| crystal | space group | theory | result |
|---|---|---|---|
| LuRb3Cl6 | R-3, rhombohedral | r2SCAN+rVV10 | energy above the convex hull 35 meV atom⁻¹; crystal binding energy relative to isolated atoms 3.96 eV atom⁻¹; ρ_calc 3.21 g cm⁻³ |
| C10H11BrO3 | Cc | r2SCAN+rVV10 | energy above the convex hull 249 meV atom⁻¹; crystal binding energy relative to isolated atoms 4.74 eV atom⁻¹; ρ_calc 1.85 g cm⁻³ |
| PtMnSbO6 | C2/c, monoclinic | r2SCAN+U | energy above the convex hull 86 meV atom⁻¹; ρ_calc 7.79 g cm⁻³; spin-orbit-corrected formation energy per atom -1.381 eV atom⁻¹ |
| C12H8AgF3N2O4S | P-1, triclinic | r2SCAN+rVV10 | energy above the convex hull 317 meV atom⁻¹; crystal binding energy relative to isolated atoms 4.98 eV atom⁻¹; ρ_calc 2.17 g cm⁻³ |